When tetragonal Ga₅P₃Sb₂ (I-4m2) is calculated with r2SCAN, the lowest zone-center optical phonon frequency (negative if imaginary) is 41.84 cm-1, the direction-averaged CLTE at 300 K is 5.521 ppm/K, the Grüneisen constant γ at 300 K is 0.721, the Cp (300 K) is 227.8 J/(mol K) and the entropy at 298.15 K is 313.3 J/(mol K).
When orthorhombic Mg₄CdS₅ (Cmc2₁) is calculated with r²SCAN, quasi-harmonic to first order, at constant pressure, with the electrons' part, if any, the r2SCAN-calculated heat capacity Cp at 300 K is 222 J/(mol K).
We ran r2SCAN on tetragonal Ca₂PdPt₄Si₃ (P-4m2) and found that its ΔE_hull is 93 meV/atom, its E_coh is 5.41 eV atom⁻¹, its DOS at EF is 0.55 per eV per atom, its Sommerfeld constant without mass enhancement is 12.9 mJ/(mol K²), its ρ is 9.87 g cm⁻³ and its formation energy with SOC is -0.893 eV atom⁻¹.
When Cu2ZnGeTe3S (Cm) is calculated with r²SCAN+rVV10, the heat capacity Cv at 50 K is 74.4 J/(mol K), the heat capacity Cv at 100 K is 136.8 J/(mol K), the heat capacity Cv at 200 K is 178.4 J/(mol K), the heat capacity Cv at 298 K is 189.6 J/(mol K), the heat capacity Cv at 600 K is 196.8 J/(mol K) and the heat capacity Cv at 1000 K is 198.4 J/(mol K).